Calculated properties

crystal  space group  case  method  remark  result
La2LuRhO6  P21/c  -  DFT (r2SCAN)  -  convex hull distance ΔE$_{hull}$ 12 meV/atom; cohesive energy 6.54 eV atom⁻¹; density ρ 8.03 g/cm3
VPaCd$_2$O$_6$  R3, No. 146  -  DFT (r2SCAN)  -  convex hull distance ΔE$_{hull}$ 96 meV/atom; cohesive energy 5.49 eV atom⁻¹; density ρ 7.71 g/cm3; ΔH$_f$ (incl. SOC) -2.478 eV atom⁻¹
Na2MnI2Cl2  C2/m  -  r2SCAN+U+rVV10  -  formation energy -1.52 eV atom⁻¹
Zn$_3$Sr$_2$O$_5$  Immm, No. 71  -  r2SCAN+SOC  The undoped crystal's own electrons and holes change the coefficient by 10 μV/K or more up to 10¹⁸ per cm³ at 900 K, and the second set's often at heavier doping and lower temperature too. Those values hang on the gap, and on giving electrons and holes the same relaxation time. r2SCAN usually makes a gap too narrow. HSE06 gives these bands a gap of 2.01 eV  a-axis electrical conductivity per relaxation time σ/τ of the undoped material at 600 K 0.00042 ×10¹⁸ per Ω m s; a-axis electrical conductivity per relaxation time σ/τ of the undoped material at 900 K 0.017 ×10¹⁸ per Ω m s; ratio of b-axis electrical conductivity to relaxation time at 600 K without doping 0.00074 ×10¹⁸ per Ω m s; ratio of b-axis electrical conductivity to relaxation time at 900 K without doping 0.029 ×10¹⁸ per Ω m s; relaxation-time-normalized electrical conductivity of the undoped crystal parallel to the c axis at 600 K 0.00048 ×10¹⁸ per Ω m s; relaxation-time-normalized electrical conductivity of the undoped crystal parallel to the c axis at 900 K 0.019 ×10¹⁸ per Ω m s
IrFeSb5Te  C2/m  -  DFT-PBEsol  -  formation energy -0.24 eV atom⁻¹
AgSmAs$_2$  Pnma, No. 62  -  DFT (r2SCAN)  -  elastic constant C$_{11}$ 118 GPa; elastic constant C$_{12}$ 53.8 GPa; elastic constant C$_{13}$ 49.1 GPa; elastic constant C$_{22}$ 159 GPa; elastic constant C$_{23}$ 62.6 GPa; elastic constant C$_{33}$ 146 GPa
TiCrNaS$_4$  Cm, No. 8  at 10 GPa  LAK  -  magnetization M 0.43 μ_B/atom
y-Y$_2$Si$_2$O$_7$  -  magnesium dopant on an yttrium site (Mg$_\text{Y}$), at the defect's most favorable μ limit  r2SCAN with HSE06 band edges  further charges may be stable  ΔE$_f$(q = 0) with the Fermi energy at the VBM 2.16 eV; ΔE$_f$(q = -1) with the Fermi energy at the VBM 4.00 eV
Ga$_2$ZnMgSr  I$\bar{4}$m2, No. 119  -  DFT-PBEsol  -  average DOS within approximately ±0.2 eV of the Fermi level 0.401 states/eV per atom
GaAl3As4  Cm  B substituting for Ga (site 1 of 2), 1 in 4  DFT (r2SCAN)  -  substitution energy 1.90 eV
Rb$_2$CuV$_2$O$_{12}$P$_2$  P2$_1$/c, No. 14  -  r2SCAN+U  -  electric field gradient V$_{zz}$ at P -1.36 ×10²¹ V/m²; asymmetry parameter of the electric field gradient at P 0.79
ordered Sc$_{0.5}$In$_{0.5}$N  Cmmm, No. 65  -  DFT-PBEsol  -  calculated bandgap energy 1.15 eV
W$_3$Ti  P4/mmm, No. 123  -  DFT (r2SCAN)  -  DOS at E$_F$ 0.85 per eV per atom
SnAlTa$_3$Zr  Aem2, No. 39  1/1 superlattice  DFT-PBEsol  -  formation energy -0.04 eV atom⁻¹
V$_2$Al$_4$O$_9$  P$\bar{3}$c1, No. 165  -  r2SCAN+U  -  m$_e$* in the ab plane 18 mₑ; effective electron mass in the c direction 2.5 mₑ
MoSnO$_4$  I4$_1$md, No. 109  -  DFT (r2SCAN)  -  density ρ 6.54 g/cm3; formation energy with respect to competing phases 70 meV/atom; cohesive energy 5.27 eV atom⁻¹; DOS(E$_F$) 0.12 per eV per atom